Pd7Zn8 (Immm) by DFT (r2SCAN) → cell volume 417.6 Å³, number of atoms in the cell 30
Li3TaTe4 (P-43m) by r2SCAN+rVV10 → cell volume 277.1 Å³, number of formula units Z 1, volume per atom 34.64 Å³
potassium indium selenide (KInSe2) (I4/mcm) by DFT (r2SCAN) → cell volume 461.0 Å³, number of formula units Z 4, volume per atom 28.81 Å³
Tl2OsCl3Br3 (Fmm2) by DFT-PBEsol → cell volume (36 atoms) 960.0 Å³
strontium erbium copper telluride (SrErCuTe3) (Cmcm) by r2SCAN+rVV10 → cell volume 694.1 Å³, number of formula units Z 4
intermetallic MgAl (R-3m) by rev-vdW-DF2 → cell volume (hexagonal axes) 120.1 Å³, number of formula units Z 3
titanium tantalum carbide (TiTa5C6) (P-3m1) by DFT-PBE → cell volume (12 atoms) 132.5 Å³, volume per atom 11.04 Å³
cadmium magnesium telluride (CdMg3Te4) (P-4m2) by PET-MAD-S 1.6 (machine-learned potential) → cell volume 272.6 Å³, number of formula units Z 1, volume per atom 34.07 Å³
titanium tin sulfide (TiSn3S8) (P2/m) by PET-OMAD-S+D3(BJ) (machine-learned potential) (remark: doubtful: it relaxed to a cell whose proportions differ from the given one's by over 8%) → cell volume 240.9 Å³, number of formula units Z 1
LiEu2SbO6 (R3) by DFT (r2SCAN) → cell volume (hexagonal axes) 374.7 Å³, number of formula units Z 3
GdRu3 (Pm-3m) by PET-OMat-S (machine-learned potential) → cell volume 66.66 Å³, number of formula units Z 1, volume per atom 16.67 Å³
intermetallic CaMg3Zn (P21/m) by DFT-PBEsol → cell volume (10 atoms) 240.2 Å³
Mo2SeTe3 (P21/m) by optB88-vdW → cell volume (12 atoms) 314.1 Å³
bcc Ta by DFT-PBE → cell volume 36.63 Å³, number of atoms in the cell 2
molybdenum iridium oxide (MoIrO6) (P4/mmm) by PET-OMat-S (machine-learned potential) → cell volume 109.6 Å³, number of formula units Z 1
inverse Heusler Fe2CoSi by r2SCANh → cell volume 173.8 Å³, number of atoms in the cell 16, volume per atom 10.86 Å³
cobalt silicide (CoSi) (Fm-3m) by DFT (LDA) → cell volume 95.71 Å³, number of formula units Z 4
LiMg2 (P-62m) by MEAM (force field) → cell volume (6 atoms) 131.9 Å³, volume per atom 21.99 Å³
nickel oxide (NiO) (P63/mmc) by DFT-PBE (remark: doubtful) → cell volume 43.31 Å³, number of atoms in the cell 4
intermetallic NiAl2 (P21/m) by EAM (force field) → cell volume (Z = 2) 80.06 Å³, volume per atom 13.34 Å³
platinum indium tin oxide (PtIn2SnO6) (R3) by SevenNet-l3i5 (machine-learned potential) → cell volume (hexagonal axes, Z = 3) 393.1 Å³
intermetallic Pd4Ag (R-3m) by DFT (r2SCAN) → cell volume (hexagonal axes, 15 atoms) 230.4 Å³
barium strontium magnesium silicide (Ba4Sr3MgSi4) (Pm) by DFT-PBEsol → cell volume (Z = 1) 390.8 Å³
hauerite (MnS2) by rev-vdW-DF2 → cell volume (12 atoms) 166.6 Å³
lithium barium copper oxide (LiBa2CuO4) (P4/mmm) by DFT-PBEsol → cell volume 118.9 Å³, number of atoms in the cell 8
KRhTe2 (P-3m1) by r2SCAN+rVV10 → cell volume (4 atoms) 111.0 Å³
intermetallic Sc2NiIr (Fm-3m) by DFT (r2SCAN) → cell volume 258.6 Å³, number of atoms in the cell 16
CaCu3Si3GeO12 (R-3) by DFT (r2SCAN) → cell volume (hexagonal axes) 516.5 Å³, number of formula units Z 3
LaMn2GeP (I4mm) by DFT (r2SCAN) → cell volume 187.2 Å³, number of atoms in the cell 10
Al6P5As (P3m1) by vdW-DF-C09 → cell volume 255.9 Å³, number of atoms in the cell 12
zirconium rhenium technetium germanide (ZrRe12Tc12Ge4) (I-43m) by DFT (r2SCAN) → cell volume 870.6 Å³, number of formula units Z 2, volume per atom 15.01 Å³
Pd3Ge2 (Cmcm) by DFT (r2SCAN) → cell volume (20 atoms) 316.4 Å³, volume per atom 15.82 Å³